Computed values

compound & space group & theory & volumetric elastic modulus [GPa] & rigidity modulus [GPa] & elastic modulus [GPa] \\
\hline
YbCl2 & Pnnm & r2SCAN+rVV10 & 30 & 14 & 37 \\
Mn3B10 & C2/m & DFT-PBEsol & 284 & 220 & 524 \\
half-Heusler TaFeSb & - & DFT (r2SCAN) & 190 & 99 & 253 \\
Y5GaAl2Si7 & P-6m2, No. 187 & DFT (r2SCAN) & 88 & 35 & 92 \\
NiSi2P3 & Imm2, No. 44 & DFT (r2SCAN) & 116 & 62 & 158 \\
LiOsAl2 & Fm-3m, No. 225 & DFT (r2SCAN) & 146 & 69 & 180 \\
ScNiC2 & Amm2 & DFT (r2SCAN) & 183 & 105 & 263 \\
RbIn(OH)4 & C2, No. 5 & DFT (r2SCAN) & 33 & 16 & 41 \\